Computed values

## 4H-SiC covered by ZrO2
r2SCAN results
remark: a learned potential made the glass
density of the dielectric: 5.262 g/cm^3
insulator ε∞: 4.525